Simulation summary

| crystal | symmetry | system | theory | remark | result |
|---|---|---|---|---|---|
| RbCaBr3 (rubidium calcium tribromide) | Pnma | - | r2SCAN+rVV10 | - | bulk over shear modulus 2.23; longitudinal sound speed 3.19 km/s; transverse sound speed 1.69 km/s; mean sound speed 1.89 km/s; Debye temperature 173 K; minimum lattice thermal conductivity 0.35 W/(m K) |
| ordered Mg0.25Cd0.75S | P-43m | (210) face, outermost layer Cd (out of MgCd), subsurface half a plane of S, half a plane of Cd and 2 S, from the bulk band edges | r2SCAN+rVV10 | - | surface electron affinity 4.0 eV |
| ZnPtSbO6 | P-31c | - | DFT-r2SCAN | - | net moment 0.1 μB per atom |
| CsCl-type GdCd | - | - | DFT-r2SCAN | - | net moment 3.9 μB per atom |
| ScFe2CoC | P4/mmm | - | DFT-r2SCAN | - | bulk modulus 140 GPa |
| LiGeP | R3m | - | DFT-PBEsol | - | lowest optical phonon at the zone centre (negative if imaginary) 171.4 cm⁻¹; lattice thermal conductivity along the c axis at 300 K 1.897 W/(m K) |
| Mn5Ga2Al | I4/mmm | - | DFT-PBEsol | not the ground state | net moment 1.2 μB per atom |
| La2RhIrGa | P4/nmm | - | DFT-r2SCAN | - | resistivity times mean free path along worst axis 60.4 ×10⁻¹⁶ Ω m² |
| Ir2HfAl | I4/mmm | - | DFT-r2SCAN | - | states at the Fermi level per eV per atom of its element (Ir 5d) 0.17; states at the Fermi level per eV per atom of its element (Hf 5d) 0.17; states at the Fermi level per eV per atom of its element (Al 3p) 0.12 |
| Sr6YGa(BO3)6 | R-3 | (11-20) face, outermost layer SrO, subsurface Sr, from the bulk band edges | DFT-HSE06 | - | surface ionization energy 5.1 eV |
| Ba2MgSi2O7 | C2/c | at 600 K | DFT-r2SCAN | - | lattice thermal conductivity (a) 2.5 W/(m K); lattice thermal conductivity (b) 1.5 W/(m K); lattice thermal conductivity (c) 2.6 W/(m K) |
| V2Cr3 | I4/mmm | - | SCAN+rVV10 | - | density of states within about 0.4 eV of the Fermi level 0.740 states/eV per atom |
| BaWF7 | P21/m | - | r2SCAN+U | - | Curie temperature 0.69 K; mean field temperature 1.0 K; Curie Weiss temperature 1.0 K; magnon bandwidth 1.1 meV; spin wave stiffness 1.9 meV Å²; exchange stiffness 0.01 pJ/m |
| UPuRuPd | F-43m | - | DFT-r2SCAN | - | interband ε2 (3 eV) 23; interband ε2 (5 eV) 15 |
| YF3 (yttrium(III) fluoride) | P63/m | substitutional Zr impurity at the Y site | r2SCAN with HSE06 band edges | - | unpaired electrons (charge +1) 0.00; unpaired electrons (charge 0) 1; unpaired electrons (charge -1) 2; unpaired electrons (charge -2) 1; unpaired electrons (charge -3) 2 |
| Y3Au2In3 | P-62m | - | DFT-r2SCAN | - | interband ε2 (0.5 eV) 51; interband ε2 (0.75 eV) 38; interband ε2 (1 eV) 39; interband ε2 (1.25 eV) 40; interband ε2 (1.5 eV) 33; interband ε2 (2 eV) 14 |